Calculated properties

formula	space group	system	method	remark	result	observed
ScGe	Cmcm, orthorhombic	strained +4.5% in shear between [001] and [100]	r²SCAN	-	lowest q = 0 optical phonon frequency ν_opt (minus sign if imaginary) 114.7 cm^-1	-
SrSeO4	I41/a	-2.25% biaxial strain in the (001) plane	GGA-PBEsol	-	lowest q = 0 optical phonon frequency ν_opt (minus sign if imaginary) 97.91 cm^-1; one-third of the trace of the high-frequency dielectric tensor 3.236; n_avg (long-wavelength limit, mean over directions) 1.799; birefringence n∥ − n⊥ relative to the optic axis -0.013	-
Cd3STe2	Imm2, orthorhombic	-	PET-OMAD-S+D3(BJ) (machine-learned potential)	-	lowest q = 0 optical phonon frequency ν_opt (minus sign if imaginary) 29.20 cm^-1	-
Ru2W	P-1, triclinic	-	GGA-PBEsol	-	lowest q = 0 optical phonon frequency ν_opt (minus sign if imaginary) 26.54 cm^-1	-
CdSrO2	Pnma, orthorhombic	-	r²SCAN	-	lowest q = 0 optical phonon frequency ν_opt (minus sign if imaginary) 61.82 cm^-1	-
spinel Mg2GeO4	-	pressure: 9 GPa	GGA-PBEsol	-	lowest q = 0 optical phonon frequency ν_opt (minus sign if imaginary) 212.3 cm^-1; lattice thermal conductivity (κxx + κyy + κzz)/3 at 300 K 47.22 W m⁻¹ K⁻¹; average κL at 300 K (isotopically pure) 49.97 W m⁻¹ K⁻¹	-
RhSrKF6	P312, trigonal	-	HISS	-	lowest q = 0 optical phonon frequency ν_opt (minus sign if imaginary) -43.31 cm^-1	-
BiCuRb5As	R3m, rhombohedral	-	SevenNet-l3i5 (machine-learned potential)	-	lowest q = 0 optical phonon frequency ν_opt (minus sign if imaginary) 31.76 cm^-1	-
Ga3CuIn2O6	C2/m, monoclinic	ε_biax = -1.5% in the (001) plane	MACE-MPA-0 (machine-learned potential)	-	lowest q = 0 optical phonon frequency ν_opt (minus sign if imaginary) 60.57 cm^-1	-
AlSc3O	Pmmm, orthorhombic	-	MACE-MPA-0 (machine-learned potential)	-	lowest q = 0 optical phonon frequency ν_opt (minus sign if imaginary) 141.3 cm^-1	-
Li2GeO3	Cc, monoclinic	-	MACE-MPA-0+D3(BJ) (machine-learned potential)	-	lowest q = 0 optical phonon frequency ν_opt (minus sign if imaginary) 126.7 cm^-1	-
SbAsO4	I41md, tetragonal	-	r²SCAN	-	lowest q = 0 optical phonon frequency ν_opt (minus sign if imaginary) -154.8 cm^-1	-
BiSeCl	R3m, rhombohedral	-	rev-vdW-DF2	-	lowest q = 0 optical phonon frequency ν_opt (minus sign if imaginary) 98.09 cm^-1; lattice thermal conductivity (κxx + κyy + κzz)/3 at 300 K 3.198 W m⁻¹ K⁻¹; κL perpendicular to c at 300 K 4.312 W m⁻¹ K⁻¹; lattice contribution to the c-axis thermal conductivity at 300 K 0.970 W m⁻¹ K⁻¹; average κL at 300 K (isotopically pure) 3.223 W m⁻¹ K⁻¹	-
ZnFe2MnN	P4/mmm, tetragonal	ε_biax = +2% in the (110) plane	r²SCAN	-	lowest q = 0 optical phonon frequency ν_opt (minus sign if imaginary) 135.2 cm^-1	-
Ni5Ir	Cmmm, orthorhombic	ε_biax = -1.5% in the (010) plane	GGA-PBEsol	-	lowest q = 0 optical phonon frequency ν_opt (minus sign if imaginary) 154.2 cm^-1	-
Ga2InP3	P63mc, hexagonal	-	r²SCAN	-	lowest q = 0 optical phonon frequency ν_opt (minus sign if imaginary) 41.28 cm^-1; lattice thermal conductivity (κxx + κyy + κzz)/3 at 300 K 44.18 W m⁻¹ K⁻¹; κL perpendicular to c at 300 K 48.68 W m⁻¹ K⁻¹; average κL at 300 K (isotopically pure) 45.91 W m⁻¹ K⁻¹	-
Sn2NbZrSb2	P4mm, tetragonal	-	GGA-PBEsol	-	lowest q = 0 optical phonon frequency ν_opt (minus sign if imaginary) 84.98 cm^-1	-
InBiTa2O8	P-1	-	HSE	-	lowest q = 0 optical phonon frequency ν_opt (minus sign if imaginary) 49.29 cm^-1	-
FeP	Cmcm, orthorhombic	-	PET-MAD-S 1.6 (machine-learned potential)	-	lowest q = 0 optical phonon frequency ν_opt (minus sign if imaginary) 48.53 cm^-1	-
scheelite NbLaO4	-	+1.5% [001] uniaxial strain	r²SCAN	-	lowest q = 0 optical phonon frequency ν_opt (minus sign if imaginary) 84.66 cm^-1; one-third of the trace of the high-frequency dielectric tensor 4.301; n_avg (long-wavelength limit, mean over directions) 2.074; birefringence n∥ − n⊥ relative to the optic axis -0.047	unstrained NbLaO4 (C2/c): refractive index = 2.087 (at 589 nm, least principal value)
ordered Hf0.5Zr0.5Re2	F-43m, cubic	-	PET-OMat-S (machine-learned potential)	-	lowest q = 0 optical phonon frequency ν_opt (minus sign if imaginary) 99.19 cm^-1	-
GaCuPdIr	F-43m, cubic	ε_biax = -2% in the (001) plane	r²SCAN	-	lowest q = 0 optical phonon frequency ν_opt (minus sign if imaginary) 135.8 cm^-1	-
Cd2MnS3	P63mc	+3% biaxial strain in the (11-20) plane, other dimensions held	GGA-PBEsol	not the ground state	lowest q = 0 optical phonon frequency ν_opt (minus sign if imaginary) 27.46 cm^-1	-
SrPb5Te6	C2/m	-	r²SCAN	-	lowest q = 0 optical phonon frequency ν_opt (minus sign if imaginary) 25.60 cm^-1	-